First-principles data

Task: estimate the r2SCAN result for the Mo-Fe-Ga compound MoFeGa (space group P-62m).
Answer: orbital-resolved DOS at EF for Mo 4d (eV⁻¹ per Mo atom) 0.59, orbital-resolved DOS at EF for Fe 3d (eV⁻¹ per Fe atom) 0.54, orbital-resolved DOS at EF for Ga 4s (eV⁻¹ per Ga atom) 0.011 and orbital-resolved DOS at EF for Ga 4p (eV⁻¹ per Ga atom) 0.13